Calculated properties

- GaAl3N4 (Cm): GGA-PBE unit cell volume 174.6 Å³, number of formula units Z 2
- LuFeB₄ (Pbam): GGA-PBE unit cell volume 217.9 Å³, number of atoms in the cell 24
- La5TiAl2C2 (I4/mmm): GGA-PBEsol unit cell volume 491.0 Å³, number of atoms in the cell 20
- dolomite-type CaB₂SnO₆: GGA-PBEsol unit cell volume (hexagonal axes, Z = 3) 329.8 Å³
- hafnium oxide (Pbcn): GGA-PBEsol unit cell volume (12 atoms) 144.3 Å³
- EuPdCdCu (F-43m): MACE-MPA-0 (machine-learned potential) unit cell volume 334.0 Å³, number of formula units Z 4
- Heusler Pd₂TiSn: r²SCAN unit cell volume (16 atoms) 264.8 Å³
- CsHf3TiN5 (P21/m): r²SCAN unit cell volume 266.8 Å³, number of atoms in the cell 20, volume per atom 13.34 Å³